Simulation summary

At the GGA-PBEsol level, CdSSnTe (space group P1) shows a unit-cell volume (16 atoms) of 400.8 Å³. At the r2SCAN meta-GGA level, CoMg2O3 (space group Immm) (remark: not the ground state) shows a unit cell volume (12 atoms) of 111.7 Å³ and a volume per atom of 9.309 Å³. According to r2SCAN+rVV10, Ba2La4Sb3N2 (space group I4/mmm) has a cell volume V (Z = 2) of 682.0 Å³. According to HSE06 hybrid DFT, AsBa2I2SbSr2 (space group P2/m) has a unit-cell volume of 334.0 Å³, a number of atoms in the cell of 8 and a volume per atom of 41.75 Å³.